First-principles data

formula  symmetry  system  functional  remark  result  observed
C₂₈H₂₀N₆  P1̄  -  r²SCAN+rVV10  -  energy separation ΔE to the next valence band 0.28 eV  -
Co2Ir  P6/mmm  -  r2SCAN meta-GGA  -  unscreened plasma energy of the conduction electrons 5.38 eV; lowest of the three principal unscreened plasma energies 4.58 eV; position of the lowest plasmon resonance 14.76 eV; plasmonic FOM (−Re ε/Im ε) at 633 nm 0.07; solar absorptivity of the opaque material 34 %; T_lum (film thickness 10 nm) 11 %  -
scandium uranium fluoride (ScUF₆)  Fm3̄m  -  r²SCAN+U  -  formation energy from the elements -4.06 eV per atom  -
Au₇P₁₀I  P6̄2m  -  r2SCAN meta-GGA  -  DOS effective mass m_d* of the conduction band 0.47 m0; N_C (300 K) 8.2e+18 per cm³; splitting between the lowest and second-lowest conduction bands 1.13 eV; hole effective mass 0.63 m0; density-of-states mass m_d* for holes 1.8 m0; effective density of states at the valence band edge at 300 K 6.2e+19 per cm³  -
Na₃PS₃  P2₁3  -  r2SCAN meta-GGA  -  computed smallest direct gap 2.98 eV  -
Y₄RuCu₂In intermetallic  R3̄m  -  r2SCAN meta-GGA  -  magnitude of C_Q(Cu) 3.36 MHz; maximum copper nuclear quadrupole resonance (NQR) frequency 1.68 MHz; main component V_zz of the EFG tensor at In -5.94 ×10²¹ V/m²; EFG asymmetry parameter η at the In site 0.00; magnitude of C_Q(In) 111 MHz; maximum indium nuclear quadrupole resonance (NQR) frequency 18.5 MHz  -
Ba6Pt2Se  R3  -  r2SCAN meta-GGA  -  11 component of the elastic stiffness tensor in Voigt notation 28.7 GPa; 12 component of the elastic stiffness tensor in Voigt notation 12.2 GPa; 13 component of the elastic stiffness tensor in Voigt notation 12.8 GPa; 33 component of the elastic stiffness tensor in Voigt notation 40.0 GPa; 44 component of the elastic stiffness tensor in Voigt notation 8.7 GPa; 14 component of the elastic stiffness tensor in Voigt notation -0.5 GPa  -
K4CuZn3F12  Im-3m  -  r2SCAN meta-GGA  -  energy above hull (E_hull) 11 meV atom⁻¹; cohesion energy 3.83 eV per atom; theoretical density 4.04 g/cc  -
hafnium zirconate  Pc  magnesium at the hafnium position adjacent to aluminum at the zirconium position, an ordered alloy  PBE0  the host may rearrange around Al_Zr–Mg_Hf(-1); Al_Zr–Mg_Hf can rearrange into a lower defect  charge-state transition level (-/3-) referenced to the VBM 1.92 eV  -
Zr2ZnGa  P21/m  -  r2SCAN meta-GGA  -  Zr 4d PDOS at E_F (states/eV/Zr atom) 1.28; Zn 3d PDOS at E_F (states/eV/Zn atom) 0.029; Ga 4s PDOS at E_F (states/eV/Ga atom) 0.018; Ga 4p PDOS at E_F (states/eV/Ga atom) 0.21  -
Sr2GaAlSe5  Cmc21  Al vacancy  r²SCAN+rVV10 with HSE06 band edges  further charges may be stable  number of unpaired electrons in the +2 charge state 1; number of unpaired electrons in the +1 charge state 0.00; number of unpaired electrons in the -2 charge state 1; number of unpaired electrons in the -3 charge state 0.00  -
MgZn₄Ga intermetallic  F4̄3m  -  r2SCAN meta-GGA  -  average net Bader charge per Mg atom 1.56 e; average net Bader charge per Zn atom -0.33 e; average net Bader charge per Ga atom -0.24 e  -
Ga₅In₃Se₅S₃  P3m1  at 4 GPa  rVV10  -  lowest optical phonon frequency at Γ (imaginary shown as negative) 19.86 1/cm  -
thallium scandium uranium sulfide (Tl₃Sc₂US₆)  C2/m  -  r2SCAN meta-GGA  -  volume 24.8 Å3/atom  -
BaEu2ZnO5  Pnma  at 300 K  r2SCAN meta-GGA  -  a-axis lattice thermal conductivity 2.1 W m⁻¹ K⁻¹; κ_ph ∥ b 3.0 W m⁻¹ K⁻¹; phonon thermal conductivity parallel to c 2.2 W m⁻¹ K⁻¹  -
SnKCs₂OF₅  I4mm  -  DFT (PBEsol)  -  effective mass of electrons 0.55 m0  -
Rb₃SO₄F  I4/mcm  -  r2SCAN meta-GGA  -  in-plane (ab) hole effective mass 5.0 m0; hole mass parallel to the c-axis 21 m0  -
Cu₅Zn₈ intermetallic  I4̄3m  -  r2SCAN meta-GGA  -  unscreened plasma frequency 6.1 eV; root-mean-square Fermi velocity 1.14 ×10⁶ m/s; logarithmic average phonon frequency ω_log 13 meV; Allen–Dynes root-mean-square phonon frequency ω_2 16 meV; electron-phonon coupling constant λ times mean square phonon energy 51 meV²; energy below which phonons contribute 50% of the EPC constant λ 13 meV  -
C₈H₁₇NO₂  P2₁  -  r²SCAN+rVV10 shifted to the HSE06 gap  -  index of refraction at 589 nm almost perpendicular to the ab-plane 1.58; refractive index at 589 nm in a direction 7° from the a axis 1.59; refractive index along the b axis at 589 nm 1.62  -
SnGeSeTe  R3m  at 1.5 GPa  DFT (PBEsol)  -  volume 25.5 Å3/atom  -
Mo₂TaTe₄Se₂  R3m  -  r²SCAN+rVV10  -  Ta 5d PDOS at E_F (states/eV/Ta atom) 0.89; Mo 4d PDOS at E_F (states/eV/Mo atom) 0.37; Te 5s PDOS at E_F (states/eV/Te atom) 0.005; Te 5p PDOS at E_F (states/eV/Te atom) 0.063; Se 4p PDOS at E_F (states/eV/Se atom) 0.091  -
actinium manganese gallium oxide (Ac₃MnGa₂O₉)  C2/m  -  r²SCAN+U  -  Ac 6d orbital occupancy per atom 1.0; centre of gravity of the occupied Ac 6d states with respect to the top of the valence band -4.10 eV; Ac 5f orbital occupancy per atom 0.4; centre of gravity of the occupied Ac 5f states with respect to the top of the valence band -3.79 eV; O 2p orbital occupancy per atom 4.9; centre of gravity of the occupied O 2p states with respect to the top of the valence band -3.65 eV  -
Y₃Au₂In intermetallic  P4/mmm  -  r2SCAN meta-GGA  -  N(E_F) including spin-orbit coupling 0.60 per eV per atom  -
CuZn6Ga2  Immm  -  r2SCAN meta-GGA  -  formation energy from the elements 0.05 eV per atom  -
silver rhenium chloride (AgReCl₄)  P1̄  -  r²SCAN+rVV10  -  effective mass of electrons 4.20 m0  -
strontium silver sulfide (SrAg₂S₂)  Fddd  lanthanum at the strontium position, 1 in 6  r²SCAN+rVV10  -  substitution energy E_sub 0.41 eV  -
MnFeGa₂ intermetallic  P4/mmm  (111) face  r²SCAN+rVV10  -  E_surf 1.53 J m-2  -
delafossite CuAlO2  R-3m  +1% uniaxial strain along [0001]  DFT (PBEsol)  -  lowest optical phonon frequency at Γ (imaginary shown as negative) 153.0 1/cm; average κ_L at 300 K 60.34 W m⁻¹ K⁻¹; κ_lat ⊥ c at 300 K 54.90 W m⁻¹ K⁻¹; κ_ph ∥ c at 300 K 71.21 W m⁻¹ K⁻¹; average lattice thermal conductivity of the isotopically pure crystal at 300 K 61.14 W m⁻¹ K⁻¹  unstrained CuAlO2 (delafossite, R-3m): thermal conductivity = 3.5 W/(m K) (298 K, bulk material)
F-43m ErAuSn(100) on P212121 Rb2S5(001)  -  -  r²SCAN+rVV10  -  work of separation 1.95 J m-2; minimum distance across the interface d_min 2.44 Å; interface dipole barrier -0.0730 eV  -
lithium manganese iron oxide (Li₅Mn₂Fe₃O₁₀)  P1̄  -  r²SCAN+U  -  effective mass of electrons 13.00 m0  -
lithium lanthanum zinc hydride (LiLaZn₂H₈)  P3̄  -  r2SCAN meta-GGA  -  in-plane (ab) hole effective mass 0.82 m0; hole mass parallel to the c-axis 1.0 m0  -
La2Co3CuAs4  P-4m2  -  r2SCAN meta-GGA  -  average QTAIM atomic volume of La 20.3 Å3; average QTAIM atomic volume of Co 13.1 Å3; average QTAIM atomic volume of Cu 13.8 Å3; average QTAIM atomic volume of As 19.6 Å3  -